Calculated properties

Formula	Space group	Theory	Effective mass of holes in the b direction [m_e]	Hole eff. mass (c direction) [m_e]	m$_{h}$* normal to the bc plane [m_e]
C$_{16}$H$_{10}$O$_{4}$	P2$_{1}$/c	r²SCAN+rVV10	1.4	1.5	5.0